Mg2Ir2Zn [P4/mbm]; r²SCAN; plasma frequency: 3.75 eV; √⟨v_F²⟩: 4.24 ×10⁵ m/s; ρλ: 18.7 ×10⁻¹⁶ Ω m²; plasma frequency along the direction where it is lowest: 2.81 eV; maximum plasma energy ħω_p: 5.15 eV; product of resistivity and electron mean free path along the most favourable axis: 13.9 ×10⁻¹⁶ Ω m²
Ga₂Ni₅Te₄ [P3̄m1, No. 164]; r²SCAN+rVV10; plasma frequency: 4.41 eV; √⟨v_F²⟩: 5.17 ×10⁵ m/s; ρλ: 13.5 ×10⁻¹⁶ Ω m²; plasma frequency along the direction where it is lowest: 2.81 eV; maximum plasma energy ħω_p: 5.02 eV; product of resistivity and electron mean free path along the most favourable axis: 10.4 ×10⁻¹⁶ Ω m²